Calculated properties

Compound	Space group	System	Method	Remark	Result	measured
tetragonal Ti5Al11	P4mm, #99	-	DFT-r2SCAN	-	Ti-3d N(EF) per eV per Ti atom 0.88; Al-3p N(EF) per eV per Al atom 0.11	-
As21S79 glass	-	-	r²SCAN+rVV10	a learned potential made the glass; this method failed its lab check; its conductivities tend to be low	harmonic Allen-Feldman heat conductivity at 300 K 0.159 W/m·K; 300 K thermal diffusivity 0.117 mm²/s	-
orthorhombic MnSiO3	Pbcn, #60	at T = 300 K	r²SCAN+U	-	cubic anharmonic force as a percentage of the harmonic force at classical thermal displacements 14; % of heat-carrying phonon scattering from 4ph processes 18; wave-like tunneling share of κL in percent 31	-
TaPt8	I4/mmm	-	DFT-r2SCAN	-	unscreened plasma frequency 5.81 eV; root-mean-square Fermi velocity 4.81 ×10⁵ m/s; bulk resistivity × electron mean free path 8.19 ×10⁻¹⁶ Ω m²; min. plasma freq. 5.70 eV; largest intraband plasma frequency 6.03 eV; electrical resistivity times electron mean free path (ρ·λ) for transport along the best axis 7.77 ×10⁻¹⁶ Ω m²	-
tetragonal Ba2Pd4CuSn3	P-4m2, #115	-	DFT-r2SCAN	-	DOS at EF 0.51 per eV per atom	-
orthorhombic HfW2TiO8	Cmmm, #65	-	DFT-r2SCAN	-	formation energy per atom -2.78 eV/atom	-
orthorhombic W2Mo4CoRu3	Amm2, #38	-	SevenNet-l3i5 (machine-learned potential)	-	bulk modulus B0 283 GPa	-
orthorhombic PtF4	Cmce, #64	-	r²SCAN+rVV10	-	hole effective mass along [100] 3.8 m_0; m*h,∥c 8.0 m_0	-
monoclinic Ba2AlSiP	P2_1/m, #11	-	r²SCAN+rVV10 shifted to the HSE06 gap	-	refractive index along the c axis at 589 nm 3.13; RI (589 nm, ⊥ bc plane) 3.40; refractive index at 589 nm for light polarized along b 3.94	-
tetragonal NiCu2Au	I4/mmm, #139	-	DFT-r2SCAN	-	formation energy per atom 0.02 eV/atom	-
triclinic C13H20ClN3O2	P-1, #2	-	r²SCAN+rVV10	-	mean Bader charge on carbon atoms 0.35 e; mean Bader charge on hydrogen atoms 0.13 e; mean Bader charge on oxygen atoms -1.19 e; mean Bader charge on nitrogen atoms -1.32 e; mean Bader charge on chlorine atoms -0.77 e	-
tetragonal AgGa2AsSe2	I-4m2, #119	-	r²SCAN and r²SCAN+rVV10	-	highest polar LO phonon frequency 288 cm^-1	-
NaCl-type SrO	-	-	DFT-r2SCAN	-	wavenumber of the most intense infrared band 214 cm^-1; intensity of the strongest IR band 1259 km/mol; total infrared intensity 1259 km/mol; highest polar LO phonon frequency 470 cm^-1	zone-centre LO phonon = 487 cm⁻¹ (approximate, from high-frequency cut-off, second-order Raman)
hexagonal CoCN2	P6_3/mmc, #194	neutral N vacancy, 32 atoms per supercell	DFT-PBEsol	-	density of states within about 0.4 eV of the Fermi energy 0.442 states/eV per atom; electron spin polarization in an energy window around EF 2.43 %; total magnetic moment per cell 0.257 Bohr magnetons; largest on-site spin moment 0.202 Bohr magnetons	-
InGaZnO4 glass	-	gold at the indium position	DFT-HSE06	this method missed its lab check; a learned potential made the glass; only 2 of 6 sites gave a value	standard deviation of the vertical 0 → +1 trap level above the valence band edge, taken over sites 0.25 eV; standard deviation of the vertical 0 → -1 trap level above the valence band edge, taken over sites 0.02 eV	-
Cu2InAlS3Se	P1	Mn substituting for Cu (site 1 of 2), 1 in 8	DFT-r2SCAN	-	ΔE_sub 0.25 eV	-